Calculations on tetragonal lithium zinc cadmium arsenide (Li$_2$ZnCdAs$_2$) (P$\bar{4}$m2) with DFT (LDA) yield an energy of mixing from LiZnAs and LiCdAs in the F-43m structure of 7.094 meV/atom.